{"compound": "MgMnScO4", "space_group": "P4122", "method": "r²SCAN+U", "magnetic moment per formula unit [μB]": 0.00}
{"compound": "NaCu2Mo2Cl9", "space_group": "P-6", "method": "r²SCAN", "total spin moment [μB/formula unit]": 4.00}